First-principles data

r2SCAN predicts that LaGdN2 (No. 166) has a cell volume V (hexagonal axes) of 203.8 Å³, a number of atoms in the cell of 12 and a volume per atom of 16.98 Å³.
r2SCAN predicts that W2Ru (No. 65) has a unit cell volume of 183.1 Å³, a number of formula units Z of 4 and a volume per atom of 15.26 Å³.
r2SCAN predicts that Pb5Ta2O8I4 (No. 1) has a unit-cell volume (19 atoms) of 444.0 Å³ and a volume per atom of 23.37 Å³.
PBE gives bcc tantalum a unit cell volume (2 atoms) of 36.54 Å³.
r2SCAN gives Cd4Ta2O9 (P-3c1) a volume of the conventional unit cell (30 atoms) of 390.3 Å³ and a volume per atom of 13.01 Å³.
r2SCAN predicts that LiYFe2Te4 (P2/m) has a unit cell volume (Z = 1) of 204.0 Å³ and a volume per atom of 25.50 Å³.
r2SCAN gives Mg2Zn3STe4 (R3m) a unit-cell volume (hexagonal axes) of 849.7 Å³ and a number of atoms in the cell of 30.
r2SCAN predicts that Y3Ru4Si4 (No. 139) has a unit-cell volume (22 atoms) of 394.7 Å³.
PBEsol gives SnGe (No. 194) a unit cell volume of 93.69 Å³ and a number of formula units Z of 2.
BEEF-vdW predicts that Ca3La3Rh3PdPt2 (No. 5) has a cell volume V (24 atoms) of 581.7 Å³ and a volume per atom of 24.24 Å³.
r2SCAN predicts that Be2Pb2As3P (R3m) has a unit cell volume (hexagonal axes) of 552.8 Å³, a number of formula units Z of 3 and a volume per atom of 23.03 Å³.
TM gives Sr3Ga (No. 123) a unit-cell volume (Z = 1) of 160.5 Å³ and a volume per atom of 40.12 Å³.
LDA predicts that K3NbSe4 (No. 217) has a unit cell volume of 461.9 Å³ and a number of formula units Z of 2.
r2SCAN predicts that Au5Ge2 (No. 15) has a cell volume V of 532.3 Å³ and a number of formula units Z of 4.
PBEsol gives BaScAgTe2Se (No. 63) a unit cell volume of 658.7 Å³ and a number of formula units Z of 4.
r2SCAN gives ordered ScCd0.5Zn0.5 (No. 225) a volume of the unit cell (16 atoms) of 323.7 Å³.